Simulation summary

With HSE06+D3(BJ), we obtain for orthorhombic VOF2 (vanadyl difluoride) (#44) (up-down-up-down spin configuration) a theoretical energy gap of 3.63 eV.
With SCAN, we obtain for cubic Sc2Pt6B (#225) a DOS within ~0.2 eV of E_F of 0.668 states/eV per atom.
With r²SCAN+SOC, we obtain for holes in In2S3 (R-3c) (remark: The undoped crystal's own electrons and holes change the coefficient by 10 μV/K or more up to 10¹⁸ per cm³ at 900 K, and the second set's often at heavier doping and lower temperature too. Those values hang on the gap, and on giving electrons and holes the same relaxation time. r2SCAN usually makes a gap too narrow. HSE06 gives these bands a gap of 1.40 eV) a highest power factor normalised by the relaxation time at 300 K of 20 ×10¹⁰ W/(m K² s), a highest power factor normalised by the relaxation time at 600 K of 47 ×10¹⁰ W/(m K² s) and a highest power factor normalised by the relaxation time at 900 K of 66 ×10¹⁰ W/(m K² s).
Calculations on hexagonal KBaMo6Te6 (#174) with r2SCAN yield a V/N of 26.8 Å³ per atom.